r2SCAN with HSE06 band edges predicts that N on S's site in zinc-blende CdS [F-43m] (in the growth that favours it most) has a formation energy with Fermi level at valence band top (charge +3) of 2.59 eV, a formation energy with Fermi level at valence band top (charge +2) of 2.77 eV, a formation energy with Fermi level at valence band top (charge 0) of 3.55 eV and a formation energy with Fermi level at valence band top (charge -1) of 4.22 eV. r2SCAN with HSE06 band edges predicts that interstitial O in Li2GeO3 [Cmc21] (in the growth that favours it most) has a formation energy with Fermi level at valence band top (charge +2) of 1.55 eV, a formation energy with Fermi level at valence band top (charge +1) of 1.91 eV, a formation energy with Fermi level at valence band top (charge 0) of 3.10 eV, a formation energy with Fermi level at valence band top (charge -1) of 6.34 eV and a formation energy with Fermi level at valence band top (charge -2) of 9.91 eV. r2SCAN with HSE06 band edges gives Cu on Zn's site in ZnCN2 [I-42d] (in equilibrium with the phases into which the crystal would decompose) a formation energy with Fermi level at valence band top (charge +1) of 2.00 eV, a formation energy with Fermi level at valence band top (charge 0) of 2.58 eV, a formation energy with Fermi level at valence band top (charge -1) of 4.79 eV and a formation energy with Fermi level at valence band top (charge -3) of 15.45 eV. r2SCAN+rVV10 with HSE06 band edges predicts that the Sn_In defect in ZnIn2TeSe3 [P1, No. 1] (Wyck. 1a, frac. coords. 0.26 0.77 0.51, most defect-favoring growth limit) has a formation energy with Fermi level at valence band top (charge +1) of -0.29 eV and a formation energy with Fermi level at valence band top (charge -1) of 2.26 eV. r2SCAN+rVV10 with HSE06 band edges gives the H_i defect in ordered Hg0.25Cd0.75Te [P-43m, No. 215] (at the chemical potential limit most favorable to the defect) (remark: further charges may be stable) a formation energy with Fermi level at valence band top (charge +1) of 1.08 eV and a formation energy with Fermi level at valence band top (charge -1) of 3.24 eV. r2SCAN with HSE06 band edges gives O vacancy in FrSc(SeO4)2 [P-3] (site 2d at 1/3 2/3 0.13, in equilibrium with the phases into which the crystal would decompose) (remark: further charges may be stable) a formation energy with Fermi level at valence band top (charge +2) of -2.29 eV, a formation energy with Fermi level at valence band top (charge +1) of -1.28 eV and a formation energy with Fermi level at valence band top (charge 0) of 0.21 eV. r2SCAN+rVV10 with HSE06 band edges predicts that the v_Te defect in Bi4SiTe7 [P-3m1, No. 164] (2c site (0, 0, 0.22), most favorable growth conditions for this defect) (remark: further charges may be stable; By its imaginary polar vibration the perfect crystal would distort at 0 K, and these numbers are for the undistorted form) has a formation energy with Fermi level at valence band top (charge +2) of 0.23 eV, a formation energy with Fermi level at valence band top (charge +1) of 1.01 eV, a formation energy with Fermi level at valence band top (charge 0) of 1.09 eV and a formation energy with Fermi level at valence band top (charge -2) of 2.24 eV. r2SCAN+rVV10 with HSE06 band edges gives the v_Ag defect in Rb2AgAs3Se6 [P21/c, No. 14] (at the chemical potential limit most favorable to the defect) (remark: further charges may be stable) a formation energy with Fermi level at valence band top (charge 0) of 0.61 eV and a formation energy with Fermi level at valence band top (charge -1) of 1.19 eV. r2SCAN+rVV10 with HSE06 band edges gives the Te_Hf defect in Hf2TeS6 [C2/m, No. 12] (at the chemical potential limit most favorable to the defect) (remark: further charges may be stable) a formation energy with Fermi level at valence band top (charge +1) of 0.31 eV and a formation energy with Fermi level at valence band top (charge 0) of 0.15 eV. r2SCAN with HSE06 band edges predicts that the F_O defect in tetragonal Sr2MgWO6 (8h site at (0.22, 0.29, 0), under the most favorable growth conditions for the defect) (remark: further charges may be stable) has a formation energy with Fermi level at valence band top (charge +1) of -2.78 eV and a formation energy with Fermi level at valence band top (charge 0) of 0.89 eV. r2SCAN+rVV10 with HSE06 band edges predicts that Cl on S's site in 1T-ZrS2 [P-3m1] (in the growth that favours it most) (remark: further charges may be stable) has a formation energy with Fermi level at valence band top (charge +1) of -1.24 eV and a formation energy with Fermi level at valence band top (charge 0) of 0.41 eV. r2SCAN+rVV10 with HSE06 band edges gives the S_Se defect in CuP2Se [Pbca, No. 61] (at the chemical potential limit most favorable to the defect) a formation energy with Fermi level at valence band top (charge 0) of 0.21 eV.